DFT results

Formula; Space group; Theory; Result
alpha-MnMoO4; C2/m; r²SCANh; "cell volume V (48 atoms) 680.6 Å³; volume per atom 14.18 Å³"
Pr2SbO2; #139; PBEsol; "cell volume (10 atoms) 217.9 Å³; volume per atom 21.79 Å³"
BiTl2F5; #11; r2SCAN; volume of the conventional unit cell (Z = 2) 300.6 Å³
CoNi5Ir; Cmcm; r2SCAN; "cell volume V 313.9 Å³; number of formula units Z 4"
Rh4Co3Li; #187; r2SCAN; "volume of the unit cell 101.3 Å³; number of formula units Z 1"
FeGa3; P42/mnm; revPBE; "cell volume V 263.2 Å³; number of formula units Z 4; volume per atom 16.45 Å³"
Mo2W2Ge3Si5; #6; optB88-vdW; "unit cell volume 175.4 Å³; number of formula units Z 1"
Ag2CaSi2; #139; PBE; "cell volume V 194.1 Å³; number of atoms in the cell 10"